Ta2VRu5B2 (space group No. 127) / r²SCAN / nearest neighbours (Ru–B) 2.17 Å / nearest neighbours (V–Ru) 2.55 Å / nearest neighbours (Ta–B) 2.62 Å
RbDyS2 (space group No. 166), Dy-site Mg / r2SCAN+rVV10 with HSE06 band edges / emission width at 300 K (electron capture at charge 0) 0.50 eV
PrErH2Cl4 (space group P-6m2), Zr on Pr's site / r2SCAN+rVV10 with HSE06 band edges / zero phonon line (hole capture at charge 0) 3.60 eV / relaxation energy (hole capture at charge 0) 1.00 eV / mean phonon energy (hole capture at charge 0) 61 meV / classical barrier to nonradiative capture (hole capture at charge 0) 1.68 eV / emission peak if radiative (hole capture at charge 0) 2.59 eV / emission width at 300 K (hole capture at charge 0) 0.64 eV
InSbTe4 (space group No. 12) / r2SCAN+rVV10 / bulk modulus 46 GPa